Simulation summary

[r2SCAN+rVV10 shifted to the HSE06 gap] C5H4O2N2 (space group P21): RI (long-wavelength limit) = 1.76, ε∞ = 3.09, real refractive index (589 nm) = 1.80, Δn (long-wavelength limit) = 0.419, birefringence at a wavelength of 589 nm = 0.457, Abbe no. = 27